Computed values

At the HISS level, a neutral W-on-Sn antisite (site 2 of 2) in WPd12Sn3 (P4/mmm) (32-atom cell) shows a mean density of states in a window of roughly ±0.4 eV centred on EF of 0.515 states/eV per atom.
According to r2SCAN+rVV10, Na₃LaY₂Se₆ (C2/m) has a Pugh's ratio B/G of 1.54, a speed of longitudinal sound waves of 4.14 km s⁻¹, a shear-wave speed cs of 2.44 km s⁻¹, an average sound speed v_avg of 2.71 km s⁻¹, a TD of 272 K and a minimum lattice thermal conductivity of 0.57 W m-1 K-1.
According to HSE06, C₁₂H₂₄CdN₁₀O₁₀ (P1̄) has a theoretical energy band gap of 4.52 eV.
According to r2SCAN with HSE06 band edges, a terbium atom occupying a lanthanum lattice site in La₃ZnAlS₇ (P6₃) (in the growth that favours it most) (remark: further charges may be stable) has an E_form (EF at midgap) of 0.43 eV.
According to r2SCAN+U, Fe₇Si₂O₁₂ (C2/c) has an E_f of -2.00 eV atom⁻¹.
At the r2SCAN+D3(BJ)-ATM level, C₆H₁₂AgN₂O₈ (P1̄) (+2.4% biaxial strain in the (001) plane, other dimensions held) shows a mean density of states in a window of roughly ±0.4 eV centred on EF of 0.097 states/eV per atom.
At the r2SCAN+rVV10 level, C₁₄H₁₁AgN₆O₃ (P1̄) shows an E_f of -0.06 eV atom⁻¹.
According to r2SCAN, Ba2Pt6ZnSi (R-3m) has a nearest-neighbour bond length d(Pt–Si) of 2.39 Å, a nearest-neighbour bond length d(Pt–Zn) of 2.58 Å and a nearest-neighbour bond length d(Ba–Pt) of 3.31 Å.
According to r2SCAN+U, NiAsO₄ (I4₁md) (at 600 K) has a lattice contribution to the thermal conductivity parallel to a of 5.2 W m-1 K-1, a κL,b of 5.2 W m-1 K-1 and a lattice thermal conductivity along the c axis of 11 W m-1 K-1.
At the r2SCAN level, GdIr2 (Fd-3m) shows a PDOS(EF) of gadolinium 5d orbitals per eV per atom of Gd of 0.28, a PDOS(EF) of gadolinium 4f orbitals per eV per atom of Gd of 0.016 and a PDOS(EF) of iridium 5d orbitals per eV per atom of Ir of 0.48.
At the r2SCAN level, Zn6As5 (R-3c) shows a plasma frequency ωp of 2.68 eV, an rms electron group velocity at EF of 3.62 ×10⁵ m/s, a ρ0λ product of 27.6 ×10⁻¹⁶ Ω m², a minimum unscreened plasma frequency of 2.30 eV, an ωp,max of 3.30 eV and a resistivity × MFP along the best axis of 22.6 ×10⁻¹⁶ Ω m².
According to r2SCAN, SrPtCuAl5 (Imm2) has an unscreened Drude ħω_p of 5.03 eV, a minimum principal-axis bare plasma energy ħω_p,min of 4.64 eV, a ħω of the lowest plasmon of 14.45 eV, an opaque-surface solar absorptance α_sol of 39 %, a visible transmittance T_vis at a film thickness of 10 nm of 18 % and a width of the hyperbolic frequency range of 0.00 eV.